formula  space group  functional  E_form [eV/atom]
AlCsO4Ti  Pna21  r2SCAN+rVV10  -3.10